Compound; Space group; Functional; Remark; Result
Ge7C; P3m1; GFN1-xTB (tight binding); -; "unit cell volume 172.0 Å³; number of formula units Z 1; volume per atom 21.50 Å³"
Ca3Ag6SnSi5; Fmm2; r²SCAN; -; "unit cell volume 1197 Å³; number of formula units Z 4"
Ru3Cu; P-6m2; PET-OMat-S (machine-learned potential); -; unit cell volume (4 atoms) 54.11 Å³
Sc3SnP2; P63/mmc; HSE06; -; unit cell volume (Z = 2) 247.8 Å³
antimony tritelluride; R-3m; PBE+D3(BJ); -; "unit cell volume (hexagonal axes, Z = 3) 471.8 Å³; volume per atom 31.45 Å³"
tellurium; Pm-3m; OFR2; -; unit cell volume (1 atom) 31.36 Å³
Zr3C2; P-3m1; LDA; -; "unit cell volume 74.47 Å³; number of formula units Z 1; volume per atom 14.89 Å³"
Pb5Ti5O14; P1; r2SCAN+U; -; "unit cell volume (24 atoms) 336.0 Å³; volume per atom 14.00 Å³"
Eu2Zn2SiGe; P-6m2; GGA-PBEsol; -; "unit cell volume 126.3 Å³; number of atoms in the cell 6; volume per atom 21.04 Å³"
Rb8O3I2; C2/m; r2SCAN+rVV10; -; "unit cell volume (Z = 2) 996.3 Å³; volume per atom 38.32 Å³"
MgScGaC2; P-4m2; r²SCAN; -; unit cell volume (5 atoms) 72.78 Å³
HgCd2S3; I-4m2; TM; -; "unit cell volume 305.3 Å³; number of formula units Z 2"
YNiAl; P-62m; PBE+D3; -; "unit cell volume 158.8 Å³; number of atoms in the cell 9"
InGaP2; P3m1; GFN1-xTB (tight binding); -; "unit cell volume 193.2 Å³; number of formula units Z 2"
V4Fe2NiPtSn4; I-4; r²SCAN; -; unit cell volume (24 atoms) 403.9 Å³
FeRuO3; Pc; r2SCAN+U; -; "unit cell volume (20 atoms) 201.8 Å³; volume per atom 10.09 Å³"
TiSn3S5Se3; R3m; GGA-PBEsol; -; "unit cell volume (hexagonal axes) 842.5 Å³; number of formula units Z 3"
InMoO3; C2/m; r²SCAN; -; unit cell volume (20 atoms) 320.2 Å³
gamma-H4NI; -; PET-MAD-S 1.6+D3(BJ) (machine-learned potential); -; unit cell volume (Z = 2) 157.1 Å³
LuMgSn2; P4/nmm; WC; -; "unit cell volume (8 atoms) 189.9 Å³; volume per atom 23.74 Å³"
AuSb; Fm-3m; r2SCAN+rVV10; -; "unit cell volume 182.2 Å³; number of atoms in the cell 8; volume per atom 22.78 Å³"
NiPbC; F-43m; BLYP; -; "unit cell volume (Z = 4) 209.1 Å³; volume per atom 17.43 Å³"
ZnPSe3; R-3; r2SCAN+rVV10; -; "unit cell volume (hexagonal axes) 683.0 Å³; number of atoms in the cell 30"
CdZn2S3; Cmc21; MS1; -; unit cell volume (24 atoms) 519.3 Å³
Fe2PtCu; Cmmm; r²SCAN; -; "unit cell volume (Z = 2) 103.8 Å³; volume per atom 12.98 Å³"
Sr4YTi5O15; C2/m; r2SCAN+U; -; unit cell volume (Z = 2) 594.0 Å³
PdCr2Se4; Fd-3m; r²SCAN; -; "unit cell volume 1160 Å³; number of atoms in the cell 56"
L12 CrPt3; -; GGA-PBEsol; -; "unit cell volume 57.58 Å³; number of atoms in the cell 4"
MnNi2Sb; P4/mmm; GGA-PBEsol; doubtful: it relaxed to a cell whose proportions differ from the given one's by over 8%; "unit cell volume 52.45 Å³; number of atoms in the cell 4"
Mg6SeTe5; Cmmm; PET-MAD-S 1.6 (machine-learned potential); -; "unit cell volume 610.7 Å³; number of atoms in the cell 24"
Ti3CoIr2Al6; Cmmm; r²SCAN; -; "unit cell volume 347.7 Å³; number of atoms in the cell 24"
SrRu2B2; Fddd; GGA-PBE; -; "unit cell volume (40 atoms) 614.4 Å³; volume per atom 15.36 Å³"